First-principles data

1. Y(CN2)F (P2_1/m), silicon dopant on a nitrogen site, site 2e at 0.56 0.25 0.78, in equilibrium with the phases into which the crystal would decompose: r²SCAN with HSE06 band edges (remark: further charges may be stable) formation energy with the Fermi level at midgap 7.32 eV
2. α-arsenic tritelluride (C2/m), antimony dopant on a tellurium site, site 4i at 0.28 0 0.34, in the growth that favours it most: r²SCAN+rVV10 with HSE06 band edges (remark: further charges may be stable) formation energy with the Fermi level at midgap 0.78 eV
3. CaMg3SiN4 (I4_1/a), samarium dopant on a calcium site, in the growth that favours it most: r²SCAN with HSE06 band edges (remark: further charges may be stable) formation energy with the Fermi level at midgap -0.14 eV
4. double perovskite Ba2ScTaO6 (Fm-3m), oxygen monovacancy, in the growth that favours it most: r²SCAN with HSE06 band edges (remark: further charges may be stable) formation energy with the Fermi level at midgap -1.31 eV